DFT results

Task: estimate the DFT-r2SCAN result for wurtzite ZnO (P6_3mc).
Answer: total (electronic + ionic) dielectric constant 9.1
As measured, ZnO (P63mc) has a static permittivity of 8.5 (wurtzite, 298 K).

Task: estimate the DFT-r2SCAN result for VFeCoNi (Pmmm).
Answer: saturation magnetization 0.48 T and Fermi-level spin polarization -89 %